r²SCAN predicts that trigonal CSi [P3] has a magnetic moment of 0.00 μB/formula unit. HSE06+D3 predicts that Na4SrSb2 [R-3m] has a magnetic moment of 0.00 μB/formula unit. r2SCAN+U+rVV10 gives tetragonal Cu₄O₅W [P4/nmm] a magnetic moment of 0.00 μB/formula unit. HSE06 gives cubic SiTe₈V₄ [F4̄3m] a magnetic moment of 7.90 μB/formula unit. r²SCAN gives orthorhombic B₂C₁₄CsLi [Amm2] a magnetic moment of 0.00 μB/formula unit. r²SCAN predicts that cubic F₆In₂Si [Fm3̄m] has a magnetic moment of 0.00 μB/formula unit. HSE06 gives FeCoSi [Pnma] a magnetic moment of 3.71 μB/formula unit. r²SCAN gives orthorhombic Na₂O₂Pt [Immm] a magnetic moment of 0.00 μB/formula unit.